Computed values

Calculations on AlBAs2 (P-4m2, No. 115) with DFT-r2SCAN yield a unit-cell volume (8 atoms) of 144.3 Å³ and a volume per atom of 18.04 Å³. With DFT-r2SCAN, we obtain for AlGaSc2N4 (P3m1, No. 156) a unit-cell volume (8 atoms) of 100.8 Å³. Calculations on W2O3Se3 (Cmmm, No. 65) with DFT-PBEsol yield a unit-cell volume of 325.1 Å³, a number of formula units Z of 2 and a volume per atom of 20.32 Å³. With r²SCAN+rVV10, we obtain for Ba2ZnGeN (P21/m) a unit-cell volume of 263.8 Å³ and a number of formula units Z of 2. Calculations on AlInScN3 (P3m1, No. 156) with DFT (LDA) yield a unit-cell volume (6 atoms) of 62.34 Å³. With GFN1-xTB (tight binding), we obtain for Ir8Cu (I4/mmm) a unit-cell volume of 275.1 Å³ and a number of atoms in the cell of 18. Calculations on double perovskite IrMgGd2O6 with DFT-r2SCAN yield a unit-cell volume (20 atoms) of 234.2 Å³. With optB88-vdW, we obtain for silver(I) hexafluorophosphate (AgPF6) (Fm-3m, No. 225) a unit-cell volume of 554.5 Å³ and a number of formula units Z of 4.